Fe4Al3 (space group I4/mmm) by GGA-PBEsol → intrinsic resistivity at 300 K 53.0 micro-ohm cm
TaMnFeGa (space group F-43m) by r2SCAN meta-GGA → bulk modulus B<sub>0</sub> 156 GPa
LiNa2BN2 (space group I4/mmm) by PET-OMAD-S (machine-learned potential) → lowest zone-center optical phonon frequency (negative if imaginary) -194.9 cm-1
TeS (space group P1, triclinic) by r²SCAN + spin-orbit coupling (remark: The undoped crystal's own electrons and holes change the coefficient by 10 μV/K or more up to 10¹⁸ per cm³ at 900 K, and the second set's often at heavier doping and lower temperature too. Those values hang on the gap, and on giving electrons and holes the same relaxation time. r2SCAN usually makes a gap too narrow. HSE06 gives these bands a gap of 1.33 eV) → carrier concentration n = p in the undoped material at 600 K 9.9e+15 per cm³, carrier concentration n = p in the undoped material at 900 K 4.4e+17 per cm³